DFT results

TiSe5 [Cmcm] / r²SCAN+D4 / net moment per formula unit 0.00 μB
BiCs4Br3 [#12] / HSE06+D3 / net magnetisation 0.00 μB per formula unit